Simulation summary

With PW91, we obtain for rock-salt ScN [Fm-3m] a volume of the unit cell (Z = 4) of 91.70 Å³.

With DFT-PBEsol, we obtain for rhombohedral K4P2Zn [R-3m] a cell volume V (hexagonal axes, Z = 3) of 699.4 Å³.